Simulation summary

1. Mg(ClO3)2·2H2O [P2_1/c]: r²SCAN+rVV10 isochoric heat capacity (50 K) 45 J/(mol K), isochoric heat capacity (100 K) 102 J/(mol K), isochoric heat capacity (200 K) 177 J/(mol K), isochoric heat capacity (298 K) 226 J/(mol K), isochoric heat capacity (600 K) 294 J/(mol K), isochoric heat capacity (1000 K) 326 J/(mol K)